{"formula": "Co₃PtNi₂ intermetallic", "sg": "#156", "xc": "LDA", "remark": "doubtful", "magnetocrystalline anisotropy (positive for an easy axis) [meV/atom]": 0.144, "magnetocrystalline anisotropy per volume (positive for an easy axis) [MJ/m³]": 2.079}